When cubic Co3Ge (space group Pm-3m) is calculated with PBEsol+DMFT, the electronic heat capacity coefficient γ is 32.712 mJ/(mol K²).